Computed values

compound	space group	method	result
NbKS2	P6_3/mmc, #194	r2SCAN	volume of the unit cell 160.6 Å³; number of atoms in the cell 8; volume per atom 20.08 Å³
In2Pb3O5F2	I4/mmm, #139	SevenNet-l3i5 (machine-learned potential)	volume of the unit cell (24 atoms) 395.1 Å³
Cd2STe	Pmn2_1, #31	HSE06	volume of the unit cell 240.0 Å³; number of formula units Z 2
Pt4Pd3IrP	Cmcm, #63	PBEsol	volume of the unit cell 523.1 Å³; number of formula units Z 4
Gd2SnSi2	P4/mbm	PBE+U	volume of the unit cell 228.2 Å³; number of formula units Z 2
CsLuSe2	P63/mmc	r2SCAN	volume of the unit cell (Z = 2) 249.4 Å³
Al5P3AsSb	R3m, #160	BLYP	volume of the unit cell (hexagonal axes, 30 atoms) 718.9 Å³
NbTaSrBa3S9	P3m1, #156	MACE-MPA-0 (machine-learned potential)	volume of the unit cell 416.3 Å³; number of atoms in the cell 15